Computed values

[r2SCAN meta-GGA] RuIr5 (#65): average Bader volume per Ru atom = 12.4 Å3, average Bader volume per Ir atom = 14.4 Å3
[r2SCAN+rVV10] C12H8F3N3O (#2): average Bader volume per C atom = 8.8 Å3, average Bader volume per H atom = 5.3 Å3, average Bader volume per O atom = 16.6 Å3, average Bader volume per N atom = 15.2 Å3, average Bader volume per F atom = 15.0 Å3